Calculated properties

Calculations on Ca₂NiHfO₆ [P2₁/c] (element: O, face: (1 1 -2)) with DFT (r2SCAN) yield an energy of a vacancy of O in a face of 0.01 eV.